When Ba2 Dy1 Nb1 O6 (Fm-3m, No. 225) is calculated with r2SCAN meta-GGA, the mean Ba Bader volume is 23.1 Å3, the mean Dy Bader volume is 12.8 Å3, the mean Nb Bader volume is 8.7 Å3 and the mean O Bader volume is 14.0 Å3. When Bi2MnTiO6 (Pm) is calculated with r2SCAN+U, the mean Bi Bader volume is 20.2 Å3, the mean Mn Bader volume is 11.0 Å3, the mean Ti Bader volume is 7.6 Å3 and the mean O Bader volume is 14.3 Å3.